* tetragonal Na2H4InO4Br [P4/nmm, #129], with the lattice vectors of Na2H4InO4Cl: GW (G0W0 from r2SCAN) calculated smallest direct gap 6.118 eV
* tetragonal Sr2ZnH6 [I4/mmm, #139]: TPSS calculated smallest direct gap 2.970 eV
* Mg3HgTe4 [P-43m], at 4 GPa: B1WC calculated smallest direct gap 2.201 eV
* K2NiF4-type Ca2SiO4, (100) in-plane biaxial strain of +2%: PBEsol calculated smallest direct gap 4.989 eV